First-principles data

Formula & Symmetry & Case & Functional & Remark & Result \\
\hline
tetragonal NiZrTi2 & No. 123 & - & DFT (PBEsol) & - & elastic constant C13 101.7 GPa; elastic constant C33 167.5 GPa; elastic constant C44 69.45 GPa; Poisson's ratio (Hill average) 0.311; longitudinal speed of sound in a polycrystal 5.684 km/s; transverse speed of sound in a polycrystal 2.975 km/s \\
tetragonal Mg2SiGeAs4 & No. 82 & - & SG4 & - & elastic constant C13 52.13 GPa; elastic constant C33 64.56 GPa; elastic constant C44 37.17 GPa; Poisson's ratio (Hill average) 0.324; longitudinal speed of sound in a polycrystal 4.864 km/s; transverse speed of sound in a polycrystal 2.483 km/s \\
tetragonal SnTaTi2 & No. 123 & - & DFT (PBEsol) & - & elastic constant C13 96.46 GPa; elastic constant C33 220.6 GPa; elastic constant C44 89.33 GPa; Drude plasma energy (mean over directions) 3.863 eV; Drude plasma energy (in the basal plane) 3.931 eV; Drude plasma energy (along c) 3.723 eV \\
rhombohedral Bi2ZnK2Cs2 & No. 166 & - & DFT-LDA & - & elastic constant C13 5.73 GPa; elastic constant C33 34.83 GPa; elastic constant C44 3.70 GPa; Poisson's ratio (Hill average) 0.309; longitudinal speed of sound in a polycrystal 2.288 km/s; transverse speed of sound in a polycrystal 1.202 km/s \\
trigonal Mo2TiCN2 & No. 156 & - & DFT (PBEsol) & - & elastic constant C13 148.1 GPa; elastic constant C33 777.3 GPa; elastic constant C44 195.7 GPa; largest spin moment on one atom 0.118 μB; Poisson's ratio (Hill average) 0.241; longitudinal speed of sound in a polycrystal 8.842 km/s \\
Yb2O2S & P-3m1 & at 3 GPa & DFT (PBEsol) & - & elastic constant C13 97.41 GPa; elastic constant C33 246.8 GPa; elastic constant C44 98.29 GPa; Poisson's ratio (Hill average) 0.275; longitudinal speed of sound in a polycrystal 5.327 km/s; transverse speed of sound in a polycrystal 2.968 km/s \\
Mg2HgZnS4 & P3m1 & - & DFT (PBEsol) & - & elastic constant C13 45.04 GPa; elastic constant C33 104.3 GPa; elastic constant C44 16.59 GPa; Poisson's ratio (Hill average) 0.359; longitudinal speed of sound in a polycrystal 4.639 km/s; transverse speed of sound in a polycrystal 2.177 km/s \\
Mg2Al2S2Se3 & P-3m1 & - & PBEsol+D3(BJ) & - & elastic constant C13 22.05 GPa; elastic constant C33 76.61 GPa; elastic constant C44 17.52 GPa; Poisson's ratio (Hill average) 0.278 \\
hexagonal MgGeSe2 & No. 186 & - & rVV10 & - & elastic constant C13 19.36 GPa; elastic constant C33 70.69 GPa; elastic constant C44 3.95 GPa; Poisson's ratio (Hill average) 0.398 \\
rhombohedral MnVF6 & No. 148 & - & DFT (PBEsol) & not the ground state & elastic constant C13 10.94 GPa; elastic constant C33 54.57 GPa; elastic constant C44 26.82 GPa; largest spin moment on one atom 4.219 μB; Poisson's ratio (Hill average) -0.002; longitudinal speed of sound in a polycrystal 3.450 km/s \\
KBiF4 & I41/amd & - & HSE06 hybrid DFT & - & elastic constant C13 46.50 GPa; elastic constant C33 122.2 GPa; elastic constant C44 25.59 GPa; Poisson's ratio (Hill average) 0.323; longitudinal speed of sound in a polycrystal 4.240 km/s; transverse speed of sound in a polycrystal 2.170 km/s \\
UAgSi & P63/mmc & - & DFT (PBEsol) & - & elastic constant C13 77.22 GPa; elastic constant C33 164.2 GPa; elastic constant C44 79.72 GPa; largest spin moment on one atom 1.891 μB; Poisson's ratio (Hill average) 0.311; longitudinal speed of sound in a polycrystal 4.023 km/s \\
MnPtFe6 & P-6m2 & - & DFT (PBEsol) & doubtful & elastic constant C13 93.48 GPa; elastic constant C33 492.9 GPa; elastic constant C44 145.6 GPa; largest spin moment on one atom 2.045 μB; Poisson's ratio (Hill average) 0.223; longitudinal speed of sound in a polycrystal 6.221 km/s \\
CsTl2TaSe4 & I-42m & - & DFT (PBEsol) & - & elastic constant C13 6.32 GPa; elastic constant C33 30.22 GPa; elastic constant C44 2.69 GPa; Poisson's ratio (Hill average) 0.353; longitudinal speed of sound in a polycrystal 2.048 km/s \\
tetragonal Zn4FeHf5 & No. 123 & - & DFT-LDA & - & elastic constant C13 125.5 GPa; elastic constant C33 172.2 GPa; elastic constant C44 57.64 GPa; largest spin moment on one atom 0.642 μB; magnetocrystalline anisotropy (positive for an easy axis) 0.010 meV/atom; magnetocrystalline anisotropy per volume (positive for an easy axis) 0.096 MJ/m³ \\
Cs3Au3P2 & R-3m & - & DFT (PBEsol) & - & elastic constant C13 19.78 GPa; elastic constant C33 52.03 GPa; elastic constant C44 6.46 GPa; Poisson's ratio (Hill average) 0.357; longitudinal speed of sound in a polycrystal 2.095 km/s; transverse speed of sound in a polycrystal 0.987 km/s \\
tetragonal MnVBaP2 & No. 119 & - & rVV10 & doubtful & elastic constant C13 47.77 GPa; elastic constant C33 106.4 GPa; elastic constant C44 42.13 GPa; largest spin moment on one atom 2.524 μB; magnetocrystalline anisotropy (positive for an easy axis) 0.061 meV/atom; magnetocrystalline anisotropy per volume (positive for an easy axis) 0.487 MJ/m³ \\
tetragonal InScN2 & No. 129 & - & DFT (PBEsol) & - & elastic constant C13 130.6 GPa; elastic constant C33 317.2 GPa; elastic constant C44 135.2 GPa; Poisson's ratio (Hill average) 0.240; longitudinal speed of sound in a polycrystal 7.374 km/s; transverse speed of sound in a polycrystal 4.313 km/s \\
Ca4As2HI & R-3m & - & DFT (PBEsol) & - & elastic constant C13 25.65 GPa; elastic constant C33 29.06 GPa; elastic constant C44 24.51 GPa; Poisson's ratio (Hill average) 0.274; longitudinal speed of sound in a polycrystal 3.921 km/s; transverse speed of sound in a polycrystal 2.189 km/s \\
tetragonal AlGa2In3P6 & No. 115 & - & DFT (PBEsol) & - & elastic constant C13 57.71 GPa; elastic constant C33 111.0 GPa; elastic constant C44 51.22 GPa; Poisson's ratio (Hill average) 0.277; Vickers hardness (empirical estimate) 5.969 GPa; longitudinal speed of sound in a polycrystal 5.489 km/s \\
rhombohedral RhLaH6 & No. 166 & - & r2SCAN meta-GGA & - & elastic constant C13 38.85 GPa; elastic constant C33 110.8 GPa; elastic constant C44 39.23 GPa; Poisson's ratio (Hill average) 0.237; longitudinal speed of sound in a polycrystal 4.844 km/s; transverse speed of sound in a polycrystal 2.844 km/s \\